rock-salt ZrN in Fm-3m / DFT-LDA / volume of the unit cell 92.99 Å³ / number of atoms in the cell 8 / volume per atom 11.62 Å³